Simulation summary

FeVF6 (iron vanadium fluoride) (P2_1/c) by r2SCAN meta-GGA => splitting of the conduction edge between the spins 1.92 eV
V2AlC (vanadium aluminum carbide) (P6_3/mmc), fixed Ti2AlC cell by GGA-PBEsol => mean distance to the nearest neighbour 2.273 Å, mean distance from the V site to its 3 nearest neighbours 2.060 Å
LiCaAs (Pnma) by the RPA on formation and cohesion (on PBEsol's orbitals) => formation energy by the RPA -1.16 eV per atom, cohesive energy by the RPA 3.10 eV per atom
SnSe (tin selenide) (I4mm) by r²SCAN+rVV10 => density 6.07 g/cm³, cohesive energy 3.52 eV/atom [experiment: SnSe (Pnma): density 6.18 g/cm³ (theoretical (fully dense) density), cohesive energy 619 kJ/mol (heats of formation)]